First-principles data

When TlMn(PO4)2 [R-3, no. 148] is calculated with r2SCAN+U, the total spin moment is 2.66 μB per formula unit.
We ran r²SCAN on TiNb2MoAs4 [Pm, no. 6] and found that its total magnetic moment per formula unit is 0.00 μB.
When Na7Mn2Cl9F2 [Immm, no. 71] is calculated with r2SCAN+U, the magnetic moment per formula unit is 0.00 μB.
We ran r²SCAN on Ag3PbCl2F6 [C2/m] and found that its total magnetic moment per formula unit is 0.00 μB.
When Cs3Hf12N16 [R-3m, no. 166] is calculated with r2SCAN+rVV10, the net moment is 0.00 μB per formula unit.
When CsB2F7 [C2, no. 5] is calculated with HSE, the total spin moment is 0.00 μB/formula unit.
When Fe6BSi2 [P-62m, no. 189] is calculated with WC, the net moment per formula unit is 11.97 μB.
We ran r²SCAN on BaReF6 [R-3, no. 148] (remark: the magnetic order is undecided) and found that its total spin moment per formula unit is 0.00 μB.
We ran r2SCAN+rVV10 on MgZn2Cl6 [Pmmn, no. 59] and found that its magnetic moment is 0.00 μB/formula unit.
We ran r²SCAN on pyrite-type lead dioxide and found that its total spin moment is 0.00 μB per formula unit.
When iron telluride [P6_3/mmc, no. 194] is calculated with MGGAC (remark: other calculations of this phase find no net moment), the net magnetic moment is 2.92 μB per formula unit.
We ran r2SCAN+U on LaCe2O4I [P4/mmm, no. 123] and found that its total magnetic moment per formula unit is 2.0 μB.
When Ni3PtPd2Au2 [Fmm2, no. 42] is calculated with revPBE (remark: another spin order may be lower), the net magnetic moment is 2.59 μB/formula unit.
When Nb2Fe3Ir [R-3m, no. 166] is calculated with r²SCAN, the total magnetic moment per formula unit is 0.00 μB.
When La2IrSn [I4/mmm, no. 139] is calculated with r2SCAN+rVV10, the magnetic moment per formula unit is 0.00 μB.
When CdZn3S4 [Pmn2_1, no. 31] is calculated with HSE, the total magnetic moment per formula unit is 0.00 μB.